Computed values

## Tl2GaTi(AsO4)3 in P213
r2SCAN results
net spin moment: 0.0 Bohr magnetons per atom

## Al8Au5Si2Y2 in Cmmm, orthorhombic
r2SCAN results
shortest Si–Si bond length: 2.39 Å
nearest-neighbour bond length d(Au–Si): 2.41 Å
nearest-neighbour bond length d(Au–Al): 2.57 Å
nearest-neighbour bond length d(Y–Si): 3.08 Å

## Fe10NdSi2 in Immm, orthorhombic
r2SCAN results
remark: 4f moments left out
net spin moment: 1.9 Bohr magnetons per atom
experimental value: Fe10NdSi2 (ThMn12 type, I4/mmm): saturation moment per atom = 1.27 μB (293 K)

## Cs2SiZn in Cmcm, orthorhombic, Cu_i^{0}, 32-atom simulation cell
PBEsol results
cell spin magnetic moment: 0.999 Bohr magnetons
maximum site-projected spin moment: 0.078 Bohr magnetons

## MoS6V2 in C2/m, monoclinic
r2SCAN+rVV10 results
nearest-neighbour bond length d(V–S): 2.27 Å
nearest-neighbour bond length d(Mo–S): 2.42 Å

## Al7Ba2PbZr2 in P-3m1, trigonal
r2SCAN results
cell volume per atom: 27 Å^3/atom

## GdKO2 in R-3m, rhombohedral
PBEsol, at the ground state's structure results
estimated energy separation from the Ce³⁺ 5d state to the conduction band minimum: 0.38 eV

## CuO6Sc3 in Ia-3, cubic
r2SCAN results
ρ: 4.28 g cm⁻³
energy relative to the most stable decomposition products: 76 meV per atom
E_coh: 6.28 eV/atom